Crystal	Symmetry	Method	Result
tetragonal Sr2CdSe2F2	P-4m2	DFT (PBEsol)	unit cell volume 151.6 Å³; number of formula units Z 1
orthorhombic HfSnGe2O8	Imm2	DFT (r2SCAN)	unit-cell volume 260.7 Å³; number of atoms in the cell 24